DFT results

r2SCAN predicts that Chevrel phase Mo6NpSe8 (space group R-3, No. 148) has a net magnetic moment of 0.00 μB per formula unit.